First-principles data

Cu3Au-type Pt₃Sc was studied in vdW-DF3-opt2, where its unit cell volume equals 62.92 Å³ and its number of formula units Z equals 1.

CaSr₃O (space group Pm3̄m, #221) was studied in PET-OMat-S (machine-learned potential), where its unit cell volume (5 atoms) equals 168.9 Å³ and its volume per atom equals 33.78 Å³.

Within SevenNet-l3i5 (machine-learned potential), GaSc₄SeS₂ (space group P2/m, #10) is found to have a unit cell volume of 156.9 Å³ and a number of atoms in the cell of 8.

Within PW91+U, infinite-layer FeCaO₂ (space group P4/mmm, #123) (remark: doubtful) is found to have a unit cell volume of 51.01 Å³ and a number of formula units Z of 1.

Within r2SCAN, CuVTi₂ (space group P4/mmm, #123) is found to have a unit cell volume of 60.44 Å³, a number of formula units Z of 1 and a volume per atom of 15.11 Å³.

ZrAu₃NaTe₄ (space group P4̄3m, #215) was studied in PBEsol, where its unit cell volume equals 272.6 Å³ and its number of formula units Z equals 1.

Within LDA, Rb2Ga2SeTe3 (space group C2) is found to have a unit cell volume of 530.3 Å³ and a number of formula units Z of 2.

Within r2SCAN+rVV10, SnAuYSeS₂ (space group Cmcm, #63) is found to have a unit cell volume of 595.7 Å³ and a number of atoms in the cell of 24.

In₂ScY₂N₅ (space group Immm, #71) was studied in MACE-MPA-0 (machine-learned potential), where its unit cell volume (20 atoms) equals 268.9 Å³ and its volume per atom equals 13.44 Å³.

Pb₄ZrHf₃Y₄ (space group C2/m, #12) was studied in HISS, where its unit cell volume equals 638.7 Å³, its number of formula units Z equals 2 and its volume per atom equals 26.61 Å³.

Li2Cu2SeTe (space group P4mm) was studied in PET-OMAD-S (machine-learned potential), where its unit cell volume equals 102.1 Å³ and its number of atoms in the cell equals 6.

Within r2SCAN, ordered GeS₀.₄Se₀.₄Te₀.₂ (space group R3m, #160) (remark: doubtful: it relaxed to a cell whose proportions differ from the given one's by over 8%) is found to have a unit cell volume (hexagonal axes) of 705.5 Å³ and a number of atoms in the cell of 30.

Al₂ZnTe₄ (space group I4̄, #82) was studied in r2SCAN+rVV10, where its unit cell volume equals 425.7 Å³, its number of formula units Z equals 2 and its volume per atom equals 30.41 Å³.

Ni₄MgP₂ (space group P4₂/mnm, #136) was studied in r2SCAN, where its unit cell volume equals 168.4 Å³ and its number of atoms in the cell equals 14.

Within PBEsol, ordered Mo₀.₇₅W₀.₂₅S₃ (space group P1, #1) is found to have a unit cell volume (16 atoms) of 391.0 Å³.

Within HSE06, ZnCd₂MgS₄ (space group P4̄2m, #111) is found to have a unit cell volume of 186.5 Å³ and a number of formula units Z of 1.

TaFeBa₂O₆ (space group Fm3̄m, #225) was studied in HSE06, where its unit cell volume (40 atoms) equals 530.4 Å³.

Sn₂InCuLi₄ (space group R3̄m, #166) was studied in PBE+D3(BJ), where its unit cell volume (hexagonal axes, 24 atoms) equals 399.0 Å³.

ZnBeSe₂ (space group P3m1, #156) was studied in OFR2, where its unit cell volume equals 78.85 Å³ and its number of formula units Z equals 1.

Cu₃KTe₂ (space group C2/m, #12) was studied in r2SCAN, where its unit cell volume (24 atoms) equals 561.4 Å³.

Within PBE, Nb₂ZrHfO₈ (space group C222, #21) is found to have a unit cell volume of 332.6 Å³ and a number of formula units Z of 2.

Within r2SCANh, wolframite-type MoMnO₄ (space group P2/c, #13) is found to have a unit cell volume (12 atoms) of 135.2 Å³.

Within PET-OMAD-S (machine-learned potential), wurtzite GaN (space group P6₃mc, #186) is found to have a unit cell volume (4 atoms) of 45.52 Å³.

HfSc₂SrO₆ (space group P4/mmm, #123) was studied in r2SCAN, where its unit cell volume equals 125.8 Å³ and its number of atoms in the cell equals 10.

Within HSEsol, AlKPoTe (space group I2₁2₁2₁, #24) is found to have a unit cell volume (16 atoms) of 587.7 Å³ and a volume per atom of 36.73 Å³.

GaCo₂Nb₂Sb (space group I4̄2d, #122) was studied in HSE06, where its unit cell volume (24 atoms) equals 384.8 Å³.

Within M06-SX, CdBeO₂ (space group Pmc2₁, #26) (remark: doubtful: the cell isn't fully relaxed) is found to have a unit cell volume (Z = 2) of 84.01 Å³ and a volume per atom of 10.50 Å³.

Within r2SCAN+U, Ba4La2Fe3CrO12F2 (space group Pmma) is found to have a unit cell volume of 679.7 Å³ and a number of formula units Z of 2.

BiIn₂Pt₄Ti₄Sb (space group I4̄, #82) was studied in PBEsol, where its unit cell volume equals 475.1 Å³, its number of atoms in the cell equals 24 and its volume per atom equals 19.80 Å³.

Within r2SCAN, BiIn₃Au₈ (space group P6̄m2, #187) is found to have a unit cell volume (Z = 1) of 240.2 Å³.

MgZnGa (space group I4mm) was studied in LDA, where its unit cell volume (Z = 2) equals 101.3 Å³.

ordered Cs₀.₅Na₀.₅F (space group P4/nmm, #129) was studied in r2SCAN, where its unit cell volume (8 atoms) equals 156.6 Å³ and its volume per atom equals 19.58 Å³.